Simulation summary

compound, space group, method, result
NiIn₃Sn, "C2/m, no. 12", DFT (r2SCAN), mean Bader charge (Ni) -0.62 e; mean Bader charge (In) 0.19 e; mean Bader charge (Sn) 0.03 e
C₁₈H₃₀Cl₂O₂P₂PtS₂, "P1̄, no. 2", r2SCAN+rVV10, mean Bader charge (Cl) -0.52 e
ordered SrIn₀.₅Ga₁.₅, "Fmmm, no. 69", DFT (r2SCAN), mean Bader charge (Sr) 1.39 e; mean Bader charge (In) -0.71 e; mean Bader charge (Ga) -0.69 e
C₁₂H₂₁F₂NO₃S, "P2₁, no. 4", r2SCAN+rVV10, mean Bader charge (C) 0.28 e; mean Bader charge (H) 0.07 e; mean Bader charge (O) -1.25 e; mean Bader charge (N) -1.36 e; mean Bader charge (S) 1.73 e; mean Bader charge (F) -0.69 e
C₁₉H₁₈N₂, "P1̄, no. 2", r2SCAN+rVV10, mean Bader charge (C) 0.10 e; mean Bader charge (H) 0.04 e; mean Bader charge (N) -1.29 e
In₂Ga₂Sn, "P4/mbm, no. 127", DFT (r2SCAN), mean Bader charge (In) 0.22 e; mean Bader charge (Ga) -0.19 e; mean Bader charge (Sn) -0.06 e
C₁₈H₁₂N₂NiS₂, "P2₁/c, no. 14", r2SCAN+rVV10, mean Bader charge (N) -1.32 e; mean Bader charge (H) 0.06 e; mean Bader charge (Ni) 0.98 e; mean Bader charge (C) 0.08 e; mean Bader charge (S) -0.29 e
Pd2Au3Bi2, P-1, DFT (r2SCAN), mean Bader charge (Pd) -0.21 e; mean Bader charge (Au) -0.30 e; mean Bader charge (Bi) 0.66 e